Calculated properties

MgCdSn2As4 in I-4 was studied in r2SCAN meta-GGA, where its temperature coefficient of the valence band edge at room temperature (fixed lattice) equals 0.15 meV/K, its fixed-lattice zero-point renormalisation of the valence band edge equals 17 meV and its VBM renormalization at room temperature without thermal expansion equals 53 meV.
Within r2SCAN meta-GGA, Pt2CuS4 in P2/m is found to have a temperature coefficient of the valence band edge at room temperature (fixed lattice) of 0.00 meV/K, a fixed-lattice zero-point renormalisation of the valence band edge of 8 meV and a VBM renormalization at room temperature without thermal expansion of 4 meV.
HfSe3 in P21/m was studied in r2SCAN meta-GGA, where its temperature coefficient of the valence band edge at room temperature (fixed lattice) equals 0.15 meV/K, its fixed-lattice zero-point renormalisation of the valence band edge equals 25 meV and its VBM renormalization at room temperature without thermal expansion equals 58 meV.
IrYSr3O6 in R-3c was studied in r2SCAN meta-GGA, where its temperature coefficient of the valence band edge at room temperature (fixed lattice) equals 0.41 meV/K, its fixed-lattice zero-point renormalisation of the valence band edge equals 271 meV and its VBM renormalization at room temperature without thermal expansion equals 331 meV.
Ba2GeSe4 in P21/m was studied in r2SCAN meta-GGA, where its temperature coefficient of the conduction band edge at room temperature (fixed lattice) equals -0.52 meV/K, its ZPR_c at fixed lattice constants equals -80 meV and its phonon-induced CBM shift at room temperature in a fixed cell equals -197 meV.
Within r2SCAN meta-GGA, wollastonite (CaSiO3) in P-1 is found to have a temperature coefficient of the conduction band edge at room temperature (fixed lattice) of -0.35 meV/K, a ZPR_c at fixed lattice constants of -228 meV and a phonon-induced CBM shift at room temperature in a fixed cell of -283 meV.